First-principles data

| Compound | Space group | Theory | Remark | Result |
|---|---|---|---|---|
| Cl6 K1 V1 Zn1 | C2/c, no. 15 | r2SCAN+U+rVV10 | - | total magnetic moment 0.00 μB per formula unit |
| Gd2Zn17 | R-3m | r2SCAN meta-GGA | - | total magnetic moment 0.00 μB/formula unit |
| Ni4 Pd1 Pt1 | F-43m, no. 216 | HISS | doubtful | total spin moment per formula unit 3.59 μB |
| Cr1 Mn3 Te8 | R-3m, no. 166 | HSE06 hybrid DFT | - | total magnetic moment per formula unit 11.84 μB |
| vacancy-ordered double perovskite potassium hexachlorostannate | Fm-3m, no. 225 | r2SCAN+rVV10 | - | total magnetic moment 0.00 μB/formula unit |
| Ge2 Sb1 Th2 | I4/mmm, no. 139 | r2SCAN+rVV10 | - | magnetic moment 0.00 μB/formula unit |
| Mn1 Pb1 | Pm-3m, no. 221 | DFT-LDA | another spin order may be lower | total magnetic moment 3.61 μB per formula unit |
| La2 O10 Tl2 V3 | I4/mmm, no. 139 | PBE+U | another spin order may be lower | magnetic moment per formula unit 2.99 μB |